stannite CdCu₂SiTe₄ (space group #121) by HSEsol -> calculated band-gap energy 1.32 eV
Co₂KRbBr₈ (space group #1) by HSE06 -> calculated band-gap energy 2.13 eV
Bi0.25Sc0.75FeO3 (space group R3c), random alloy by HSE06 -> calculated band-gap energy 2.92 eV
(110)-oriented CuAuTiHf surface (space group #99), 6.9 Å film by HISS -> calculated band-gap energy 0.00 eV
Li2PuCl8 (space group C2/m) by HSE06 -> calculated band-gap energy 2.57 eV
Al₂PdRh (space group #123) by r²SCAN -> calculated band-gap energy 0.00 eV
SnIn₂CaO₆ (space group #146) by r2SCAN+SOC -> calculated band-gap energy 2.40 eV
SnLa₂SrO₆ (space group #146), -1% biaxial strain in the (0001) plane by GW (G0W0@r2SCAN) -> calculated band-gap energy 5.41 eV
TcFrO₄ (space group #141) by HSE06 -> calculated band-gap energy 5.02 eV
C₁₃H₁₄O₂ (space group #4) by HSE06 -> calculated band-gap energy 3.73 eV
W7Sb4Se14 (space group P-3) by HSE06 -> calculated band-gap energy 0.94 eV
GaRh₆Ta (space group #123) by WC -> calculated band-gap energy 0.00 eV
LiAg3F4 (space group Pmn21) by HSE06 -> calculated band-gap energy 2.31 eV
Al₆Ni₄CoIr (space group #107) by MS2 -> calculated band-gap energy 0.00 eV
In4ZrTe4 (space group P-1), +2% uniaxial strain along [001], other dimensions held by LDA -> calculated band-gap energy 0.00 eV
SnGa₂SiS₆ (space group #43) by DD-RSH-CAM with spin-orbit coupling -> calculated band-gap energy 2.83 eV